1. Zn3InGaO6 (R3m): DFT-r2SCAN Fröhlich coupling constant α for electrons 1.01, e⁻ polaron binding energy 67 meV, electron-polaron mass m_pol 0.27 m_0, Fröhlich polaron coupling constant for holes 3.55, polaron binding energy Ep (holes) 243 meV
2. C40 TaSi2 (P6222): DFT-r2SCAN calculated bandgap 0.0 eV [experimental value: band gap = 0 eV (a metal, no gap)]
3. SrMgIn (Pnma): DFT-r2SCAN enthalpy of formation -0.4 eV atom⁻¹
4. amorphous Si-N (46 at.% N, balance Si, ρ = 2.782 g/cm³): r²SCAN+rVV10 (remark: a learned potential made the glass) electronic dielectric constant 6.97, ε(0) 11.4
5. Zn2CdO3 (Immm): DFT (LDA) calculated direct band gap 0.788 eV
6. PtAlSi (F-43m), on the lattice of PtGaSi: DFT-r2SCAN EPC constant λ 0.511, electron mean free path at 300 K 10.68 nm
7. Sc4B3C4 (Cmmm): DFT-r2SCAN elastic modulus c11 342 GPa, elastic modulus c12 59.6 GPa, elastic modulus c13 88.4 GPa, elastic modulus c22 308 GPa, elastic modulus c23 61.3 GPa, elastic modulus c33 308 GPa
8. Y4Ta2Si3C3 (C2/c): DFT-r2SCAN N(EF) including spin-orbit coupling 0.38 per eV per atom, E_coh with spin-orbit coupling 6.37 eV atom⁻¹
9. TbNiAl2 (Cmcm): DFT-r2SCAN ħω_p 3.92 eV, RMS Fermi velocity 5.15 ×10⁵ m/s, electrical resistivity times electron MFP 17.5 ×10⁻¹⁶ Ω m², minimum plasma energy ħω_p 3.14 eV, largest principal plasma frequency 4.70 eV, ρλ product along the best axis 12.2 ×10⁻¹⁶ Ω m²
10. TlLaGeSe4 (Pbca), La_{Ge}, in the growth that favours it most: r²SCAN+rVV10 with HSE06 band edges midgap formation energy 2.28 eV
11. SrSnS2 (Cm), p-type conduction: HSE06 with spin–orbit coupling S at carrier concentration 1e+18 cm⁻³ and T = 900 K 465 μV K⁻¹, S at carrier concentration 1e+19 cm⁻³ and T = 900 K 314 μV K⁻¹, S at carrier concentration 1e+20 cm⁻³ and T = 900 K 155 μV K⁻¹
12. NbSe2Cl2, sheet, +2% uniaxial strain in its plane, at right angles to a shortest lattice vector: HLE17 calculated direct band gap 1.357 eV
13. PtS2 (R-3m), Cr on Pt's site: r²SCAN+rVV10 with HSE06 band edges (remark: further charges may be stable) (-1/0) CTL above the VBM 0.23 eV, (-1/0) CTL below the CBM 1.53 eV
14. SrPdSn4 (Cmcm): DFT-r2SCAN bare Drude plasma energy 4.66 eV, unscreened plasma energy (minimum over polarisation directions) 4.39 eV, first (lowest) plasmon energy 12.84 eV, plasmonic figure of merit −ε′/ε″ at 633 nm 0.77, solar absorptance at zero transmittance 29 %, T_lum (film thickness 10 nm) 22 %
15. Mo3SCl7 (P3m1): r²SCAN+U+rVV10 in-plane (ab) electron effective mass 1.2 m_0, electron m* (∥ c) 42 m_0
16. BaMg7Ag5 (Imm2): DFT-r2SCAN Ba 5d contribution to N(EF) in states per eV per Ba atom 1.53, Ag 4d contribution to N(EF) in states per eV per Ag atom 0.041